Calculated properties

Y3SbTe2 (Immm, orthorhombic) / r2SCAN+rVV10 / colour CIELAB (L*): 54 / colour CIELAB (a*): -3 / colour CIELAB (b*): -8 / colour CIELAB (C*): 9